We ran r2SCAN on Mg₁₄ZrBi (space group P6̄m2) and found that its Fermi-level DOS projected onto Zr 4d orbitals (per eV per Zr atom) is 1.52, its Fermi-level DOS projected onto Bi 6s orbitals (per eV per Bi atom) is 0.017 and its Fermi-level DOS projected onto Bi 6p orbitals (per eV per Bi atom) is 0.40.